Simulation summary

[r2SCAN+rVV10 with HSE06 band edges] C2/m SrBi2O4(100) on F-43m InP(110): ΔEv (film relative to the substrate) = -1.75 eV, ΔEc (film relative to the substrate) = 0.406 eV
[DD-RSH-CAM] orthorhombic Sr2ZnP2 (#72), Zn on the P site (ZnP) (remark: further charges may be stable): (-/0) thermodynamic transition level above the valence band edge = 1.41 eV, (-/0) thermodynamic transition level below the conduction band edge = 0.21 eV